Simulation summary

| crystal | space group | case | theory | remark | result |
|---|---|---|---|---|---|
| Y3LiCu2 | P4/mmm | - | r²SCAN+D3(BJ)+SOC | - | electronic DOS in a window of about ±0.2 eV centered on the Fermi energy 0.641 states/eV per atom |
| Y2AuPd3 | P4mm | +1.5% axial strain in the [100] direction | PBEsol | doubtful | electronic DOS in a window of about ±0.2 eV centered on the Fermi energy 0.444 states/eV per atom |
| NbMoTe4 | Amm2 | +0.8% axial strain in the [100] direction | r²SCAN+rVV10 | - | electronic DOS in a window of about ±0.2 eV centered on the Fermi energy 0.527 states/eV per atom; E_strain 0.517 meV/atom; σ (uniaxial, tension positive) 0.823 GPa |
| RuPt4NiSi4 | Amm2 | -0.5% axial strain in the [100] direction | r2SCAN | - | electronic DOS in a window of about ±0.2 eV centered on the Fermi energy 0.450 states/eV per atom; E_strain 0.216 meV/atom; σ (uniaxial, tension positive) -1.126 GPa |
| MoAu5 | P-62m | - | r2SCAN | - | electronic DOS in a window of about ±0.2 eV centered on the Fermi energy 0.406 states/eV per atom; DOS spin polarization near E_F 7.35 %; VRH shear modulus G 43.31 GPa; VRH Young's modulus 119.6 GPa; C11 247.2 GPa; C12 147.7 GPa |
| ScNi2Cd | Fm-3m | on the lattice of ScPd2Cd | r²SCAN+SOC | - | electronic DOS in a window of about ±0.2 eV centered on the Fermi energy 0.749 states/eV per atom; maximum local spin moment 0.433 μ_B; highest atom-resolved orbital moment m_L in absolute value 0.037 μ_B |
| Sr2PtZn | R3m | - | HSE06 | - | electronic DOS in a window of about ±0.2 eV centered on the Fermi energy 0.455 states/eV per atom |
| Pt2Ge3 | P63/mmc | on the lattice of Pt2Si3 | LDA | - | electronic DOS in a window of about ±0.2 eV centered on the Fermi energy 0.317 states/eV per atom |
| ordered In0.5Al0.5Zr3 | P4/mmm | - | r2SCAN | - | electronic DOS in a window of about ±0.2 eV centered on the Fermi energy 0.779 states/eV per atom |
| MoPt3Cu2 | P4/mmm | (001) in-plane biaxial strain of +1% | SCAN | - | electronic DOS in a window of about ±0.2 eV centered on the Fermi energy 0.574 states/eV per atom |
| ScPt6Ag | P4/mmm | - | r2SCAN | - | electronic DOS in a window of about ±0.2 eV centered on the Fermi energy 0.905 states/eV per atom; VRH shear modulus G 79.09 GPa; VRH Young's modulus 211.6 GPa; C11 294.3 GPa; C12 181.3 GPa; C13 176.5 GPa |
| LaPtPdIn | R3m | - | HSE06 | - | electronic DOS in a window of about ±0.2 eV centered on the Fermi energy 0.482 states/eV per atom; average v_F 6.329 10⁵ m/s |
| NbPdSi | I4mm | - | AM05 | - | electronic DOS in a window of about ±0.2 eV centered on the Fermi energy 0.577 states/eV per atom; average v_F 3.596 10⁵ m/s |
| GaAlNBi | Pmn21 | (010) in-plane biaxial strain of +3.6% | r²SCAN+D4 | - | electronic DOS in a window of about ±0.2 eV centered on the Fermi energy 0.298 states/eV per atom |
| NbPtCu4 | F-43m | (110) in-plane biaxial strain of -1.6% | PBEsol | - | electronic DOS in a window of about ±0.2 eV centered on the Fermi energy 0.601 states/eV per atom; E_strain 7.562 meV/atom; mean in-plane stress σ_∥ (positive = tensile) -6.127 GPa |
| Al3Co2 | P-3m1 | - | PBEsol | - | electronic DOS in a window of about ±0.2 eV centered on the Fermi energy 0.784 states/eV per atom; VRH shear modulus G 84.94 GPa; VRH Young's modulus 214.3 GPa; C11 259.9 GPa; C12 106.5 GPa; C13 76.42 GPa |